Computed values

According to r²SCAN, Al₂SeO₆ (Pnnm, #58) has a modulus of rigidity of 119 GPa, a Young's modulus of 291 GPa, a ν of 0.23, a mass per unit volume of 4.49 g/cm^3, a hydrostatic bulk modulus of 168 GPa and an elastic anisotropy index Aᵁ of 0.46.

At the r²SCAN level, VMnFeSi (F-43m) shows a modulus of rigidity of 174 GPa, a Young's modulus of 431 GPa, a ν of 0.24, a mass per unit volume of 7.25 g/cm^3, a hydrostatic bulk modulus of 279 GPa and an elastic anisotropy index Aᵁ of 0.00.

According to r²SCAN, Ca2Ir4PtB4 (Fmmm) has a modulus of rigidity of 108 GPa, a Young's modulus of 273 GPa, a ν of 0.27, a mass per unit volume of 11.8 g/cm^3, a hydrostatic bulk modulus of 192 GPa and an elastic anisotropy index Aᵁ of 0.33.

At the r²SCAN level, TaFeCoZn (F4̄3m, #216) shows a modulus of rigidity of 94.3 GPa, a Young's modulus of 238 GPa, a ν of 0.26, a mass per unit volume of 11.5 g/cm^3, a hydrostatic bulk modulus of 168 GPa and an elastic anisotropy index Aᵁ of 0.60.

According to r²SCAN, Sc₃PtSi₃ (Pnma, #62) has a modulus of rigidity of 82.0 GPa, a Young's modulus of 203 GPa, a ν of 0.24, a mass per unit volume of 5.71 g/cm^3 and a hydrostatic bulk modulus of 128 GPa.

At the r2SCAN+rVV10 level, La₆As₂PTe₃ (C2/m, #12) shows a modulus of rigidity of 37.2 GPa, a Young's modulus of 94.1 GPa, a ν of 0.26, a mass per unit volume of 6.20 g/cm^3, a hydrostatic bulk modulus of 66.7 GPa and an elastic anisotropy index Aᵁ of 1.6.

At the r2SCAN+rVV10 level, SrH4P2O6 (P-1) shows a modulus of rigidity of 18.4 GPa, a Young's modulus of 46.6 GPa, a ν of 0.27, a mass per unit volume of 2.83 g/cm^3, a hydrostatic bulk modulus of 28.3 GPa and an elastic anisotropy index Aᵁ of 3.0.

At the r²SCAN level, Pt₂Cu₃Zn₄ (C2/m, #12) shows a modulus of rigidity of 50.9 GPa, a Young's modulus of 138 GPa, a ν of 0.36, a mass per unit volume of 11.8 g/cm^3, a hydrostatic bulk modulus of 163 GPa and an elastic anisotropy index Aᵁ of 1.7.